Computed values

The (110) facet of Hg4Te2SeS (space group I-42m, no. 121) (Hg2Te2-terminated, with Hg2SeS beneath and, on the other side, Hg2SeS-terminated, with Hg2Te2 beneath) was studied in r2SCAN+rVV10, where its mean surface energy equals 0.27 J/m² and its mean tensile surface stress averaged over directions equals 0.3 N/m.